Computed values

La2Pd3Al [P63/mmc] / r2SCAN meta-GGA / ρλ along the worst axis: 23.6 ×10⁻¹⁶ Ω m²
Mn2PdAu2 [C2/m] / r2SCAN meta-GGA / electric field gradient V_zz at Mn: -0.75 ×10²¹ V/m² / quadrupole asymmetry parameter for manganese: 0.84 / Mn NQCC (absolute value): 5.98 MHz / highest zero-field quadrupole resonance frequency of the Mn nuclei: 1.62 MHz / electric field gradient V_zz at Pd: 5.85 ×10²¹ V/m² / quadrupole asymmetry parameter for palladium: 0.85
Ti6VBi [Amm2] / r2SCAN meta-GGA / 3d orbital population per Ti atom (occupied states): 3.0 / centre of gravity of the occupied Ti 3d states with respect to the Fermi energy: -1.25 eV / 3d orbital population per V atom (occupied states): 3.9 / centre of gravity of the occupied V 3d states with respect to the Fermi energy: -1.41 eV / 6s orbital population per Bi atom (occupied states): 1.6 / centre of gravity of the occupied Bi 6s states with respect to the Fermi energy: -12.18 eV
GaAl3N3As [P3m1], under biaxial strain of -1.6% in the (0001) plane / HSE06 hybrid DFT / mean density of states in a window of roughly ±0.2 eV centred on E_F: 0.083 states/eV per atom / direction-averaged in-plane stress σ_ip (positive for tension): -5.113 GPa
CoMg7Zn [P-6] / DFT (PBEsol) / volume: 19.2 Å³ per atom
cubic ZrO2(110) on top of AlF3(01-12) / r2SCAN+rVV10 with HSE06 band edges / hole barrier from ZrO2 into AlF3: 7.70 eV / electron barrier from AlF3 into ZrO2: 1.95 eV
EuClF [P4/nmm] / r2SCAN meta-GGA / square root of the c-axis mean-square displacement (MSD) of Eu at 298 K: 0.098 angstrom / rms displacement of Eu perpendicular to c at 298 K: 0.090 angstrom / square root of the c-axis mean-square displacement (MSD) of Cl at 298 K: 0.107 angstrom / rms displacement of Cl perpendicular to c at 298 K: 0.110 angstrom / square root of the c-axis mean-square displacement (MSD) of F at 298 K: 0.106 angstrom / rms displacement of F perpendicular to c at 298 K: 0.102 angstrom
BaB4O7 [Pnma] / r2SCAN meta-GGA / energy above the convex hull: 0.0 meV per atom / cohesive energy: 6.70 eV atom⁻¹ / D_calc: 4.55 g/cm^3; vs experiment: BaB4O7 (monoclinic, P21/c): density = 3.57 g/cm³ (single crystal)